First-principles data

Electron transport in triclinic C16H11Cl4CsO6 (space group P-1, No. 2) was studied in r2SCAN with spin–orbit coupling, where its Seebeck coefficient at 900 K and a carrier concentration of 1e+18 cm⁻³ equals -747 uV/K, its Seebeck coefficient at 900 K and a carrier concentration of 1e+19 cm⁻³ equals -549 uV/K, its Seebeck coefficient at 900 K and a carrier concentration of 1e+20 cm⁻³ equals -350 uV/K and its Seebeck coefficient at 900 K and a carrier concentration of 1e+21 cm⁻³ equals -148 uV/K.

Within r2SCAN with spin–orbit coupling, electron transport in hexagonal Ga4Se3S (space group P6_3mc, No. 186) is found to have a Seebeck coefficient at 900 K and a carrier concentration of 1e+18 cm⁻³ of -679 uV/K, a Seebeck coefficient at 900 K and a carrier concentration of 1e+19 cm⁻³ of -481 uV/K, a Seebeck coefficient at 900 K and a carrier concentration of 1e+20 cm⁻³ of -288 uV/K and a Seebeck coefficient at 900 K and a carrier concentration of 1e+21 cm⁻³ of -124 uV/K.